First-principles data

compound	space group	system	theory	result	observed
RbAgIn₂O₄	P6₃/mmc	-	r2SCAN	density 6.67 g/cm³; energy above competing phases 1 meV/atom; cohesive energy 3.95 eV/atom	-
Ba₃SrSb₂O₉	P1̄	barium vacancy, Wyckoff position 2i (0.36, 0.68, 0.6)	r²SCAN with HSE06 band edges	zero phonon line (electron capture at charge -1) 3.61 eV; relaxation energy (electron capture at charge -1) 1.64 eV; mean phonon energy (electron capture at charge -1) 53 meV; classical barrier to nonradiative capture (electron capture at charge -1) 0.59 eV; emission peak if radiative (electron capture at charge -1) 1.97 eV; emission width at 300 K (electron capture at charge -1) 0.79 eV	-
Ti₆RhGa	Amm2	-	r2SCAN	shear modulus 39.5 GPa; Young's modulus 108 GPa; Poisson ratio 0.36; density 5.87 g/cm³; hydrostatic bulk modulus 129 GPa; universal anisotropy index 0.45	-
cubic perovskite BaMoO₃	-	-	r²SCAN+rVV10	formation energy -2.72 eV per atom	formation enthalpy -1234 kJ/mol
Y₆PdBr₁₀	P1̄	-	r²SCAN+rVV10	mean Bader charge (Y) 1.81 e; mean Bader charge (Pd) -3.11 e; mean Bader charge (Br) -0.77 e	-
ZrTeS₄	C2/m	free-standing 2D crystal, number of layers: 2	LDA	surface electron affinity 5.06 eV	-
filled skutterudite CeFe₄P₁₂	Im3̄	-	r2SCAN	lattice constant a 7.761 Å	a = 7.792 Å (filled skutterudite, X-ray diffraction)
Ti₂Zn₂Sn	Cmmm	-	r2SCAN	nearest neighbours (Zn–Zn) 2.41 Å; nearest neighbours (Zn–Sn) 2.66 Å; nearest neighbours (Ti–Zn) 2.78 Å	-